Computed values

Calculations on C9H11FN2O3 (P-1) with r2SCAN with spin–orbit coupling yield a SOC-induced valence-band spin splitting of 0.00 meV, a VB spin-splitting coefficient α of 0.00 eV Å, a conduction-band spin splitting Δ_c of 0.00 meV and a spin-splitting coefficient α for conduction electrons of 0.00 eV Å. Calculations on Nb3SI3Cl4 (P3m1) with r2SCAN with spin–orbit coupling yield a SOC-induced valence-band spin splitting of 23 meV, a VB spin-splitting coefficient α of 0.09 eV Å, a conduction-band spin splitting Δ_c of 3 meV and a spin-splitting coefficient α for conduction electrons of 0.08 eV Å. With r2SCAN with spin–orbit coupling, we obtain for RbAgCl2 (Cmcm) a SOC-induced valence-band spin splitting of 0.00 meV, a VB spin-splitting coefficient α of 0.00 eV Å, a conduction-band spin splitting Δ_c of 0.00 meV and a spin-splitting coefficient α for conduction electrons of 0.00 eV Å. With r2SCAN with spin–orbit coupling, we obtain for C26H27NO4 (P1) a SOC-induced valence-band spin splitting of 0.00 meV and a conduction-band spin splitting Δ_c of 0.00 meV. With r2SCAN with spin–orbit coupling, we obtain for KBaVO4 (Pnma) a SOC-induced valence-band spin splitting of 0.00 meV, a VB spin-splitting coefficient α of 0.00 eV Å, a conduction-band spin splitting Δ_c of 0.00 meV and a spin-splitting coefficient α for conduction electrons of 0.00 eV Å. Calculations on MgAl2O4 (R3m) with r2SCAN with spin–orbit coupling yield a SOC-induced valence-band spin splitting of 0.00 meV and a conduction-band spin splitting Δ_c of 0.00 meV. Calculations on BaBeAsH (P4/nmm) with r2SCAN with spin–orbit coupling yield a SOC-induced valence-band spin splitting of 0.00 meV, a VB spin-splitting coefficient α of 0.00 eV Å, a conduction-band spin splitting Δ_c of 0.00 meV and a spin-splitting coefficient α for conduction electrons of 0.00 eV Å. Calculations on Na2PdO2 (Immm) with r2SCAN with spin–orbit coupling yield a SOC-induced valence-band spin splitting of 0.00 meV, a VB spin-splitting coefficient α of 0.00 eV Å, a conduction-band spin splitting Δ_c of 0.00 meV and a spin-splitting coefficient α for conduction electrons of 0.00 eV Å. Calculations on C20H18Br2O4 (P-1) with r2SCAN with spin–orbit coupling yield a SOC-induced valence-band spin splitting of 0.00 meV, a VB spin-splitting coefficient α of 0.00 eV Å, a conduction-band spin splitting Δ_c of 0.00 meV and a spin-splitting coefficient α for conduction electrons of 0.00 eV Å. Calculations on K5H3Cl2 (C2/m) with r2SCAN with spin–orbit coupling yield a SOC-induced valence-band spin splitting of 0.00 meV, a VB spin-splitting coefficient α of 0.00 eV Å, a conduction-band spin splitting Δ_c of 0.00 meV and a spin-splitting coefficient α for conduction electrons of 0.00 eV Å. With r2SCAN with spin–orbit coupling, we obtain for orthorhombic NaClO4 (Cmcm) a SOC-induced valence-band spin splitting of 0.00 meV, a VB spin-splitting coefficient α of 0.00 eV Å, a conduction-band spin splitting Δ_c of 0.00 meV and a spin-splitting coefficient α for conduction electrons of 0.00 eV Å. Calculations on Ca4SiP4 (P-43n) with r2SCAN with spin–orbit coupling yield a SOC-induced valence-band spin splitting of 0.00 meV and a conduction-band spin splitting Δ_c of 0.00 meV. With r2SCAN with spin–orbit coupling, we obtain for CsCuZn2Cl6 (C2/c) a SOC-induced valence-band spin splitting of 0.00 meV, a VB spin-splitting coefficient α of 0.00 eV Å, a conduction-band spin splitting Δ_c of 0.00 meV and a spin-splitting coefficient α for conduction electrons of 0.00 eV Å. Calculations on ZrSnSeS3 (Pmn21) with r2SCAN with spin–orbit coupling yield a SOC-induced valence-band spin splitting of 11 meV, a VB spin-splitting coefficient α of 0.24 eV Å and a conduction-band spin splitting Δ_c of 4 meV. With r2SCAN with spin–orbit coupling, we obtain for LiZnAlF6 (P-31c) a SOC-induced valence-band spin splitting of 0.00 meV, a VB spin-splitting coefficient α of 0.00 eV Å, a conduction-band spin splitting Δ_c of 0.00 meV and a spin-splitting coefficient α for conduction electrons of 0.00 eV Å. Calculations on RbTl5Br6 (C2/m) with r2SCAN with spin–orbit coupling yield a SOC-induced valence-band spin splitting of 0.00 meV, a VB spin-splitting coefficient α of 0.00 eV Å, a conduction-band spin splitting Δ_c of 0.00 meV and a spin-splitting coefficient α for conduction electrons of 0.00 eV Å. Calculations on Cs2ZnZrS4 (Fddd) with r2SCAN with spin–orbit coupling yield a SOC-induced valence-band spin splitting of 0.00 meV, a VB spin-splitting coefficient α of 0.00 eV Å, a conduction-band spin splitting Δ_c of 0.00 meV and a spin-splitting coefficient α for conduction electrons of 0.00 eV Å. Calculations on Cs2Se2O5 (Cm) with r2SCAN with spin–orbit coupling yield a SOC-induced valence-band spin splitting of 0.00 meV and a conduction-band spin splitting Δ_c of 12 meV. Calculations on C6H7CdI2NO (P-1) with r2SCAN with spin–orbit coupling yield a SOC-induced valence-band spin splitting of 0.00 meV, a VB spin-splitting coefficient α of 0.00 eV Å, a conduction-band spin splitting Δ_c of 0.00 meV and a spin-splitting coefficient α for conduction electrons of 0.00 eV Å. With r2SCAN with spin–orbit coupling, we obtain for C20H38N2O8 (P-1) a SOC-induced valence-band spin splitting of 0.00 meV, a VB spin-splitting coefficient α of 0.00 eV Å, a conduction-band spin splitting Δ_c of 0.00 meV and a spin-splitting coefficient α for conduction electrons of 0.00 eV Å. With r2SCAN with spin–orbit coupling, we obtain for C7H3NO6U (P212121) a SOC-induced valence-band spin splitting of 14 meV and a conduction-band spin splitting Δ_c of 4 meV. Calculations on Rb2Tl3NpS6 (C2/m) with r2SCAN with spin–orbit coupling yield a SOC-induced valence-band spin splitting of 0.00 meV, a VB spin-splitting coefficient α of 0.00 eV Å, a conduction-band spin splitting Δ_c of 0.00 meV and a spin-splitting coefficient α for conduction electrons of 0.00 eV Å. Calculations on RbBiBe2Cl8 (R-3) with r2SCAN with spin–orbit coupling yield a SOC-induced valence-band spin splitting of 0.00 meV, a VB spin-splitting coefficient α of 0.00 eV Å, a conduction-band spin splitting Δ_c of 0.00 meV and a spin-splitting coefficient α for conduction electrons of 0.00 eV Å. Calculations on MgBe2Br6 (C2/c) with r2SCAN with spin–orbit coupling yield a SOC-induced valence-band spin splitting of 0.00 meV, a VB spin-splitting coefficient α of 0.00 eV Å, a conduction-band spin splitting Δ_c of 0.00 meV and a spin-splitting coefficient α for conduction electrons of 0.00 eV Å. Calculations on Tl2Ag2HgF6 (C2/m) with r2SCAN with spin–orbit coupling yield a SOC-induced valence-band spin splitting of 0.00 meV, a VB spin-splitting coefficient α of 0.00 eV Å, a conduction-band spin splitting Δ_c of 0.00 meV and a spin-splitting coefficient α for conduction electrons of 0.00 eV Å. Calculations on Ba4Sn3O10 (I4/mmm) with r2SCAN with spin–orbit coupling yield a SOC-induced valence-band spin splitting of 0.00 meV, a VB spin-splitting coefficient α of 0.00 eV Å, a conduction-band spin splitting Δ_c of 0.00 meV and a spin-splitting coefficient α for conduction electrons of 0.00 eV Å. Calculations on FrGeH3 (Pmn21) with r2SCAN with spin–orbit coupling yield a SOC-induced valence-band spin splitting of 13 meV, a VB spin-splitting coefficient α of 0.29 eV Å, a conduction-band spin splitting Δ_c of 2 meV and a spin-splitting coefficient α for conduction electrons of 0.18 eV Å. Calculations on PtGe2Te2S2 (C2/m) with r2SCAN with spin–orbit coupling yield a SOC-induced valence-band spin splitting of 0.00 meV, a VB spin-splitting coefficient α of 0.00 eV Å, a conduction-band spin splitting Δ_c of 0.00 meV and a spin-splitting coefficient α for conduction electrons of 0.00 eV Å. With r2SCAN with spin–orbit coupling, we obtain for K3Ag3CdBr8 (R-3m) a SOC-induced valence-band spin splitting of 0.00 meV, a VB spin-splitting coefficient α of 0.00 eV Å, a conduction-band spin splitting Δ_c of 0.00 meV and a spin-splitting coefficient α for conduction electrons of 0.00 eV Å. Calculations on KCuThSe3 (Cmcm) with r2SCAN with spin–orbit coupling yield a SOC-induced valence-band spin splitting of 0.00 meV, a VB spin-splitting coefficient α of 0.00 eV Å, a conduction-band spin splitting Δ_c of 0.00 meV and a spin-splitting coefficient α for conduction electrons of 0.00 eV Å. With r2SCAN with spin–orbit coupling, we obtain for RbKNaBr3 (P21/m) a SOC-induced valence-band spin splitting of 0.00 meV, a VB spin-splitting coefficient α of 0.00 eV Å, a conduction-band spin splitting Δ_c of 0.00 meV and a spin-splitting coefficient α for conduction electrons of 0.00 eV Å. Calculations on Hf2Pd2AlBi (I-42d) with r2SCAN with spin–orbit coupling yield a SOC-induced valence-band spin splitting of 42 meV, a VB spin-splitting coefficient α of 0.23 eV Å, a conduction-band spin splitting Δ_c of 12 meV and a spin-splitting coefficient α for conduction electrons of 0.28 eV Å.